When Tc$_3$Nb$_3$Cs$_2$S$_6$ (Pm, #6) is calculated with r²SCAN+rVV10, the net magnetic moment is 0.00 μB per formula unit.
When NbVRh2 (P4/mmm) is calculated with DFT (r2SCAN), the net magnetic moment is 0.00 μB per formula unit.
When VMo2S3Se3 (P3m1) is calculated with PBE+D3(BJ) (remark: another spin order may be lower), the net magnetic moment is 0.74 μB per formula unit.
We ran r²SCAN+rVV10 on HfCsF$_5$ (P4/m, #83) and found that its net magnetic moment is 0.00 μB per formula unit.
When tin diselenide (SnSe$_2$) (Pna2$_1$, #33) is calculated with DFT (r2SCAN), the net magnetic moment is 0.00 μB per formula unit.
When Zr$_2$Se$_3$S (Pm, #6) is calculated with HSE06+D3, the net magnetic moment is 0.00 μB per formula unit.
We ran HISS on Co2Fe2Ni3 (Cm) (remark: another spin order may be lower) and found that its net magnetic moment is 12.40 μB per formula unit.
We ran r²SCAN+U+rVV10 on VIn$_4$Cl$_6$ (P4/mnc, #128) and found that its net magnetic moment is 0.00 μB per formula unit.
When CoCu$_2$SiS$_4$ (I-42m, #121) is calculated with DFT-LDA (remark: not the ground state), the net magnetic moment is 2.96 μB per formula unit.
We ran DFT (r2SCAN) on tetragonal thallium monoselenide and found that its net magnetic moment is 0.00 μB per formula unit.
When Pu$_3$CaRb$_4$O$_8$ (R-3m, #166) is calculated with DFT (r2SCAN), the net magnetic moment is 14.00 μB per formula unit.
We ran AM05 on Zn$_4$Mn$_3$Ta (Cmmm, #65) (remark: another spin order may be lower) and found that its net magnetic moment is 7.89 μB per formula unit.
When AlCdPd$_2$ (Fm-3m, #225) is calculated with DFT (r2SCAN), the net magnetic moment is 0.00 μB per formula unit.
When Ba5PtSe4 (I4/m) is calculated with r²SCAN+rVV10, the net magnetic moment is 0.00 μB per formula unit.
We ran r²SCAN+rVV10 on NiBe$_2$O$_4$ (R-3m, #166) and found that its net magnetic moment is 0.00 μB per formula unit.
We ran PBEsol+U on NiMg$_2$O$_3$ (P-3m1, #164) and found that its net magnetic moment is 2.00 μB per formula unit.
When Rh$_2$YSi (P6$_3$/mmc, #194) is calculated with r²SCAN+rVV10, the net magnetic moment is 0.00 μB per formula unit.
We ran r²SCAN+U on CrBaF$_7$ (P2$_1$/c, #14) (remark: the magnetic order is undecided) and found that its net magnetic moment is 2.00 μB per formula unit.
When CuCoZr$_2$Ge$_2$ (Pmc2$_1$, #26) is calculated with r²SCAN+rVV10, the net magnetic moment is 0.00 μB per formula unit.
We ran hybrid DFT (HSE06) on Ni$_5$Co$_4$Ru (P3m1, #156) (remark: another spin order may be lower) and found that its net magnetic moment is 12.47 μB per formula unit.
When Pu$_2$AgRb$_3$Se$_6$ (C2/m, #12) is calculated with r²SCAN+rVV10, the net magnetic moment is 0.00 μB per formula unit.
We ran r²SCAN+rVV10 on Sc$_2$RbF$_7$ (I4/mmm, #139) and found that its net magnetic moment is 0.00 μB per formula unit.
When Mo$_2$O$_2$IBr$_3$ (P1, #1) is calculated with HISS (remark: doubtful; another spin order may be lower), the net magnetic moment is 2.0 μB per formula unit.
We ran DFT (r2SCAN) on ZnSr$_2$Ba$_2$ (I4/mmm, #139) and found that its net magnetic moment is 0.55 μB per formula unit.
We ran DFT (r2SCAN) on Ga$_3$Au$_2$Y (P6/mmm, #191) and found that its net magnetic moment is 0.00 μB per formula unit.
When WNiCa$_2$O$_6$ (R3, #146) is calculated with r²SCAN+U, the net magnetic moment is 0.00 μB per formula unit.
When Ta$_3$SiN (Cmcm, #63) is calculated with DFT (r2SCAN), the net magnetic moment is 0.00 μB per formula unit.
We ran hybrid DFT (HSE06) on Pd$_5$Fe$_3$ (P4/mmm, #123) and found that its net magnetic moment is 11.51 μB per formula unit.
We ran DFT (r2SCAN) on Eu$_4$Li$_3$As$_3$F$_2$ (R3m, #160) (remark: the magnetic order is undecided) and found that its net magnetic moment is 28.00 μB per formula unit.
We ran DFT (r2SCAN) on CrAgTe$_2$ (R-3m, #166) (remark: other calculations of this phase find no net moment) and found that its net magnetic moment is 3.00 μB per formula unit.
When MoTaO$_4$ (Cmmm, #65) is calculated with r²SCAN+U, the net magnetic moment is 0.00 μB per formula unit.
When Ni$_2$CoFe$_2$ (I4mm, #107) is calculated with DFT-LDA (remark: another spin order may be lower), the net magnetic moment is 7.24 μB per formula unit.